Simulation summary

crystal	space group	case	functional	remark	formation enthalpy [eV]
Y₃TaPt₁₂ intermetallic	P4/mmm	neutral point defect Pt_Y (site 2 of 2), 32-atom supercell, referenced to the pure elements	r2SCAN+SOC	doubtful: it includes the strain energy of another functional's geometry	4.65
BaSrV4N8	P-31m	neutral N vacancy, N-rich	DFT (r2SCAN)	-	3.10
RbGeSbBr6	P312	neutral F interstitial, 27-atom cell, from the pure elements	DFT-PBEsol	-	-0.19
YIrAsO	P4/nmm	neutral point defect Nᵢ, 32-atom supercell, referenced to the pure elements	r2SCAN+SOC	doubtful: it includes the strain energy of another functional's geometry	1.49
Li₃Mg₂Cr₃Si₄O₁₆	C2/m	neutral point defect Va_O, at the O-rich extreme	r2SCAN+U	-	5.59
V4AlSe8	F-43m	neutral B interstitial, 26-atom cell, from the pure elements	PET-OMat-S (machine-learned potential)	-	1.87
Ag12CuIn3	P4/mmm	neutral Ag vacancy (site 4 of 5), 32-atom cell, from the pure elements	hybrid DFT (HSE06)	doubtful: it includes the strain energy of another functional's geometry	0.64
In2AlN3	Cmc21	neutral Al vacancy, Al-rich	DFT (r2SCAN)	-	8.92
hafnium carbide (Hf₆C)	P3̄1m	neutral point defect Va_C, supercell of 28 atoms, under carbon-rich conditions	DFT-PBEsol	-	1.73
Ti₂CF₂ MXene	-	neutral point defect Va_C, 35-atom supercell, referenced to the pure elements	DFT (LDA)	doubtful: it includes the strain energy of another functional's geometry	3.27
gallium osmium oxide (GaOsO₄)	I4₁md	neutral point defect Va_O, at the O-rich extreme	DFT (r2SCAN)	-	3.68
La3Cu3Bi4	I-43d	neutral Cu vacancy, Cu-rich	r2SCAN+rVV10	-	0.18
CdZn₅S₄Te₂	P3m1	neutral point defect Va_S (site 2 of 4), 36-atom supercell, referenced to the pure elements	DFT (LDA)	doubtful: it includes the strain energy of another functional's geometry	4.17
Y6MoO12	R-3	neutral Mo vacancy, Mo-rich	DFT (r2SCAN)	-	14.62
AgBSe₂	I4̄2d	neutral point defect Va_Se, at the Se-rich extreme	DFT (r2SCAN)	ends as Ag on Se's site beside a vacancy of Ag	2.12
ordered Mg₀.₅Zn₀.₅Ga₂O₄	C2/m	neutral point defect Va_O (next to 3 Ga and 1 Zn), 28-atom supercell, referenced to the pure elements	r2SCAN+rVV10	-	5.22
ordered In₀.₂Ga₀.₈As₀.₂Sb₀.₈	Cm	neutral point defect Va_Ga (site 1 of 4), 30-atom supercell, referenced to the pure elements	SCAN+rVV10	doubtful: it includes the strain energy of another functional's geometry	2.11
defect chalcopyrite cadmium gallium selenide	I4̄	neutral point defect Va_Se, at the Se-rich extreme	r2SCAN+rVV10	-	2.77
Ga₃Al₃P₄As₂	P3m1	neutral point defect Va_P (site 1 of 4), 48-atom supercell, referenced to the pure elements	DFT (r2SCAN)	-	3.61
potassium indium tungstate	P3̄m1	neutral point defect Va_O (1-fold site), 36-atom supercell, referenced to the pure elements	DFT (r2SCAN)	-	4.91
GaB₃N₂P₂	Cm	neutral point defect B_Ga (3-fold site), 32-atom supercell, referenced to the pure elements	r2SCAN+SOC	doubtful: it includes the strain energy of another functional's geometry	-0.04
Ti5NbC6	C2/m	neutral Nb vacancy, Nb-rich	DFT (r2SCAN)	-	6.31
MgGdIn	P-62m	neutral In vacancy (next to 3 Gd and 6 Mg), 27-atom cell, from the pure elements	DFT (r2SCAN)	doubtful: it includes the strain energy of another functional's geometry	2.21
CaMg₂La intermetallic	Fm3̄m	neutral point defect Va_Mg, 32-atom supercell, referenced to the pure elements	r2SCAN+SOC	doubtful: it includes the strain energy of another functional's geometry	1.12